When the monolayer MoS2/IrTe2 interface is calculated with r2SCAN+rVV10, the work function of the contact is 5.10 eV.